## HfBaBr6 (P63/m, no. 176)
hybrid DFT (HSE06) results
theoretical E_g (direct): 4.31 eV